Na₃AsBr₆ (space group P2₁/c) | hybrid DFT (HSE06) | theoretical smallest direct band-gap energy Eg,dir: 3.85 eV | theoretical E_gap with SO coupling: 3.66 eV
chalcopyrite CuBS₂(101)/t-ZrO₂(001) heterostructure | r2SCAN+rVV10 with HSE06 band edges | valence band discontinuity ΔEv (positive if higher in CuBS₂): 3.24 eV | conduction band discontinuity ΔEc (positive if higher in CuBS₂): 0.28 eV